DFT results

Task: estimate the GGA-PBEsol result for cubic NSi2Sr6 [Fm-3m, No. 225].
Answer: cell volume V (Z = 4) 1059 Å³

Task: estimate the PET-OMat-S (machine-learned potential) result for tetragonal As2AuCuMn2 [P-4m2, No. 115].
Answer: cell volume V (6 atoms) 98.15 Å³